Simulation summary

Task: estimate the PET-OMat-S (machine-learned potential) result for CoGeNiSi (P2_1).
Answer: unit cell volume (Z = 2) 95.40 Å³ and volume per atom 11.92 Å³

Q: What does r²SCAN+rVV10 give for Cd2P2Se6 (R-3)?
A: The conventional cell volume (hexagonal axes, 30 atoms) is 745.5 Å³.

Task: estimate the MACE-MPA-0 (machine-learned potential) result for TaTi3Si8 (Pmm2).
Answer: volume of the unit cell (Z = 1) 172.7 Å³

Q: What does PET-MAD-S 1.6+D3(BJ) (machine-learned potential) give for Al6As5P (P3m1)?
A: The volume of the conventional unit cell is 266.5 Å³ and the number of atoms in the cell is 12.

Task: estimate the r2SCAN meta-GGA result for Am7O12 (R-3).
Answer: unit cell volume (hexagonal axes) 852.1 Å³, number of atoms in the cell 57 and volume per atom 14.95 Å³

Q: What does HSE06 hybrid DFT give for NaAg3ZrSe3S (R3m)?
A: The unit cell volume (hexagonal axes) is 748.7 Å³ and the number of formula units Z is 3.

Task: estimate the r²SCAN+rVV10 result for TeO2 (P43212).
Answer: cell volume V (12 atoms) 175.0 Å³

Task: estimate the LAK result for B2 ScIr (Pm-3m).
Answer: conventional cell volume 34.23 Å³ and number of atoms in the cell 2

Task: estimate the HSE06+D3 result for rutile O2Pt.
Answer: volume of the unit cell (6 atoms) 63.06 Å³ and volume per atom 10.51 Å³

Q: What does DFT-LDA give for ZrSi3O8 (R3m)?
A: The volume of the conventional unit cell (hexagonal axes, Z = 3) is 707.6 Å³.

Task: estimate the r2SCAN meta-GGA result for Co2FeP (I-4).
Answer: volume of the unit cell 351.0 Å³ and number of atoms in the cell 32

Task: estimate the Stillinger-Weber (force field) result for Hg2Se3Te3Zn4 (P3m1).
Answer: cell volume V (Z = 1) 324.5 Å³ and volume per atom 27.04 Å³